MgGa2Se4 (I-4) was studied in r²SCAN, where its magnetic moment equals 0.00 μB/formula unit.
BaGa2Si2O8 (C2/c) was studied in r²SCAN, where its magnetic moment equals 0.00 μB/formula unit.
CoO$_{6}$Pb$_{2}$Te (#12) was studied in r²SCAN, where its magnetic moment equals 0.00 μB/formula unit.
Within r²SCAN, alpha-Cl$_{3}$Gd$_{2}$N is found to have a magnetic moment of 0.00 μB/formula unit.
AlMn$_{2}$ (#139) was studied in r²SCAN, where its magnetic moment equals 0.00 μB/formula unit.
V2OCl4 (P-1) was studied in r2SCAN+U+rVV10, where its magnetic moment equals 4.00 μB/formula unit.
Within r2SCAN+U, CoF$_{6}$Sr (#166) is found to have a magnetic moment of 0.00 μB/formula unit.
BiSc$_{4}$Se$_{3}$ (#129) was studied in rev-vdW-DF2, where its magnetic moment equals 0.00 μB/formula unit.